Computed values

MnP-type ZrTe / r2SCAN / root-mean-square displacement of zirconium atoms along a at 298 K: 0.072 Å / rms displacement u$_{rms}$ of Zr along [010] at T = 298 K: 0.083 Å / u$_{rms}$,∥c(Zr, 298 K): 0.072 Å / root-mean-square displacement of tellurium atoms along a at 298 K: 0.076 Å / rms displacement u$_{rms}$ of Te along [010] at T = 298 K: 0.074 Å / u$_{rms}$,∥c(Te, 298 K): 0.077 Å
Cu6 S8 Ta1 V1 (P$\bar{4}$m2) / r2SCAN / u$_{rms}$,∥c(S, 298 K): 0.097 Å / u$_{rms}$ of S perpendicular to c at 298 K: 0.097 Å
Br2 H12 Sr7 (P$\bar{6}$) / r2SCAN / u$_{rms}$,∥c(Sr, 298 K): 0.094 Å / u$_{rms}$ of Sr perpendicular to c at 298 K: 0.098 Å / u$_{rms}$,∥c(H, 298 K): 0.165 Å / u$_{rms}$ of H perpendicular to c at 298 K: 0.164 Å / u$_{rms}$,∥c(Br, 298 K): 0.099 Å / u$_{rms}$ of Br perpendicular to c at 298 K: 0.110 Å
Br3 Fe1 K1 (Pnma) / r2SCAN+U+rVV10 / root-mean-square displacement of potassium atoms along a at 298 K: 0.170 Å / rms displacement u$_{rms}$ of K along [010] at T = 298 K: 0.142 Å / u$_{rms}$,∥c(K, 298 K): 0.151 Å / root-mean-square displacement of iron atoms along a at 298 K: 0.130 Å / rms displacement u$_{rms}$ of Fe along [010] at T = 298 K: 0.117 Å / u$_{rms}$,∥c(Fe, 298 K): 0.126 Å
Co1 Cs2 F6 K1 (Immm) / r2SCAN+U / root-mean-square displacement of cesium atoms along a at 298 K: 0.139 Å / rms displacement u$_{rms}$ of Cs along [010] at T = 298 K: 0.138 Å / u$_{rms}$,∥c(Cs, 298 K): 0.131 Å / root-mean-square displacement of potassium atoms along a at 298 K: 0.115 Å / rms displacement u$_{rms}$ of K along [010] at T = 298 K: 0.113 Å / u$_{rms}$,∥c(K, 298 K): 0.110 Å
Ga2 Mn1 S4 (P$\bar{4}$2m) / r2SCAN / u$_{rms}$,∥c(Mn, 298 K): 0.095 Å / u$_{rms}$ of Mn perpendicular to c at 298 K: 0.115 Å / u$_{rms}$,∥c(Ga, 298 K): 0.106 Å / u$_{rms}$ of Ga perpendicular to c at 298 K: 0.095 Å / u$_{rms}$,∥c(S, 298 K): 0.102 Å / u$_{rms}$ of S perpendicular to c at 298 K: 0.101 Å
Ca1 Ga1 Li1 N2 (P2$_{1}$/c) / r2SCAN / root-mean-square displacement of lithium atoms along a at 298 K: 0.093 Å / rms displacement u$_{rms}$ of Li along [010] at T = 298 K: 0.109 Å / u$_{rms}$,∥c(Li, 298 K): 0.094 Å / root-mean-square displacement of calcium atoms along a at 298 K: 0.078 Å / rms displacement u$_{rms}$ of Ca along [010] at T = 298 K: 0.073 Å / u$_{rms}$,∥c(Ca, 298 K): 0.070 Å
tavorite-type LiFe(SO$_{4}$)F / r2SCAN+U / root-mean-square displacement of sulfur atoms along a at 298 K: 0.079 Å / rms displacement u$_{rms}$ of S along [010] at T = 298 K: 0.098 Å / u$_{rms}$,∥c(S, 298 K): 0.104 Å / root-mean-square displacement of oxygen atoms along a at 298 K: 0.109 Å / rms displacement u$_{rms}$ of O along [010] at T = 298 K: 0.128 Å / u$_{rms}$,∥c(O, 298 K): 0.132 Å
ScSnTaO6 (P42nm) / r2SCAN / u$_{rms}$,∥c(Sc, 298 K): 0.057 Å / u$_{rms}$ of Sc perpendicular to c at 298 K: 0.071 Å / u$_{rms}$,∥c(Sn, 298 K): 0.050 Å / u$_{rms}$ of Sn perpendicular to c at 298 K: 0.060 Å / u$_{rms}$,∥c(Ta, 298 K): 0.050 Å / u$_{rms}$ of Ta perpendicular to c at 298 K: 0.060 Å
Cl1 Gd1 O4 S1 (P2$_{1}$/c) / r2SCAN / root-mean-square displacement of gadolinium atoms along a at 298 K: 0.085 Å / rms displacement u$_{rms}$ of Gd along [010] at T = 298 K: 0.081 Å / u$_{rms}$,∥c(Gd, 298 K): 0.079 Å / root-mean-square displacement of sulfur atoms along a at 298 K: 0.076 Å / rms displacement u$_{rms}$ of S along [010] at T = 298 K: 0.073 Å / u$_{rms}$,∥c(S, 298 K): 0.077 Å
Sr$_{2}$Si$_{2}$O$_{5}$(OH)$_{2}$·H$_{2}$O (Fdd2) / r2SCAN / root-mean-square displacement of strontium atoms along a at 298 K: 0.084 Å / rms displacement u$_{rms}$ of Sr along [010] at T = 298 K: 0.088 Å / u$_{rms}$,∥c(Sr, 298 K): 0.092 Å / root-mean-square displacement of hydrogen atoms along a at 298 K: 0.161 Å / rms displacement u$_{rms}$ of H along [010] at T = 298 K: 0.151 Å / u$_{rms}$,∥c(H, 298 K): 0.142 Å
Cu11 O26 V6 (P$\bar{1}$) / r2SCAN / root-mean-square displacement of copper atoms along a at 298 K: 0.103 Å / rms displacement u$_{rms}$ of Cu along [010] at T = 298 K: 0.095 Å / u$_{rms}$,∥c(Cu, 298 K): 0.071 Å / root-mean-square displacement of vanadium atoms along a at 298 K: 0.074 Å / rms displacement u$_{rms}$ of V along [010] at T = 298 K: 0.075 Å / u$_{rms}$,∥c(V, 298 K): 0.066 Å
F6 Fe1 Mg1 (P$\bar{1}$) / r2SCAN+U / root-mean-square displacement of fluorine atoms along a at 298 K: 0.118 Å / rms displacement u$_{rms}$ of F along [010] at T = 298 K: 0.123 Å / u$_{rms}$,∥c(F, 298 K): 0.120 Å
Lu1 O3 V1 (Pnma) / r2SCAN+U / root-mean-square displacement of lutetium atoms along a at 298 K: 0.058 Å / rms displacement u$_{rms}$ of Lu along [010] at T = 298 K: 0.071 Å / u$_{rms}$,∥c(Lu, 298 K): 0.066 Å / root-mean-square displacement of vanadium atoms along a at 298 K: 0.055 Å / rms displacement u$_{rms}$ of V along [010] at T = 298 K: 0.056 Å / u$_{rms}$,∥c(V, 298 K): 0.058 Å
N2 Pt1 Se2 (C2/m) / r2SCAN+rVV10 / root-mean-square displacement of platinum atoms along a at 298 K: 0.067 Å / rms displacement u$_{rms}$ of Pt along [010] at T = 298 K: 0.067 Å / u$_{rms}$,∥c(Pt, 298 K): 0.095 Å / root-mean-square displacement of nitrogen atoms along a at 298 K: 0.304 Å / rms displacement u$_{rms}$ of N along [010] at T = 298 K: 0.376 Å / u$_{rms}$,∥c(N, 298 K): 0.250 Å
F6 Mn1 Zr1 (R$\bar{3}$) / r2SCAN+U / u$_{rms}$,∥c(Mn, 298 K): 0.098 Å / u$_{rms}$ of Mn perpendicular to c at 298 K: 0.104 Å / u$_{rms}$,∥c(Zr, 298 K): 0.092 Å / u$_{rms}$ of Zr perpendicular to c at 298 K: 0.098 Å / u$_{rms}$,∥c(F, 298 K): 0.160 Å / u$_{rms}$ of F perpendicular to c at 298 K: 0.155 Å
Ba3Fe2NbO9 (P-3m1) / r2SCAN+U / u$_{rms}$,∥c(O, 298 K): 0.081 Å / u$_{rms}$ of O perpendicular to c at 298 K: 0.083 Å
Rb3KTl2Cl6 (C2/m) / r2SCAN+rVV10 / root-mean-square displacement of rubidium atoms along a at 298 K: 0.178 Å / rms displacement u$_{rms}$ of Rb along [010] at T = 298 K: 0.179 Å / u$_{rms}$,∥c(Rb, 298 K): 0.185 Å / root-mean-square displacement of potassium atoms along a at 298 K: 0.179 Å / rms displacement u$_{rms}$ of K along [010] at T = 298 K: 0.180 Å / u$_{rms}$,∥c(K, 298 K): 0.173 Å
perovskite SrCeO$_{3}$ / r2SCAN / root-mean-square displacement of oxygen atoms along a at 298 K: 0.104 Å / rms displacement u$_{rms}$ of O along [010] at T = 298 K: 0.113 Å / u$_{rms}$,∥c(O, 298 K): 0.103 Å
O6 Sb1 Ti1 Y1 (P$\bar{3}$1c) / r2SCAN / u$_{rms}$,∥c(O, 298 K): 0.080 Å / u$_{rms}$ of O perpendicular to c at 298 K: 0.076 Å
Cu2 Na2 O6 Te1 (C2/m) / r2SCAN / root-mean-square displacement of tellurium atoms along a at 298 K: 0.064 Å / rms displacement u$_{rms}$ of Te along [010] at T = 298 K: 0.053 Å / u$_{rms}$,∥c(Te, 298 K): 0.071 Å / root-mean-square displacement of oxygen atoms along a at 298 K: 0.089 Å / rms displacement u$_{rms}$ of O along [010] at T = 298 K: 0.074 Å / u$_{rms}$,∥c(O, 298 K): 0.092 Å
Cu1 Rh1 Se4 Sn1 (Imma) / r2SCAN / root-mean-square displacement of tin atoms along a at 298 K: 0.086 Å / rms displacement u$_{rms}$ of Sn along [010] at T = 298 K: 0.097 Å / u$_{rms}$,∥c(Sn, 298 K): 0.085 Å / root-mean-square displacement of selenium atoms along a at 298 K: 0.084 Å / rms displacement u$_{rms}$ of Se along [010] at T = 298 K: 0.080 Å / u$_{rms}$,∥c(Se, 298 K): 0.080 Å
Bi1 In1 S2 (R$\bar{3}$m) / r2SCAN+rVV10 / u$_{rms}$,∥c(Bi, 298 K): 0.122 Å / u$_{rms}$ of Bi perpendicular to c at 298 K: 0.106 Å / u$_{rms}$,∥c(In, 298 K): 0.148 Å / u$_{rms}$ of In perpendicular to c at 298 K: 0.144 Å / u$_{rms}$,∥c(S, 298 K): 0.117 Å / u$_{rms}$ of S perpendicular to c at 298 K: 0.104 Å
Ca1 Ni3 O14 P4 (P2$_{1}$/c) / r2SCAN+U / root-mean-square displacement of calcium atoms along a at 298 K: 0.083 Å / rms displacement u$_{rms}$ of Ca along [010] at T = 298 K: 0.097 Å / u$_{rms}$,∥c(Ca, 298 K): 0.100 Å / root-mean-square displacement of nickel atoms along a at 298 K: 0.071 Å / rms displacement u$_{rms}$ of Ni along [010] at T = 298 K: 0.069 Å / u$_{rms}$,∥c(Ni, 298 K): 0.070 Å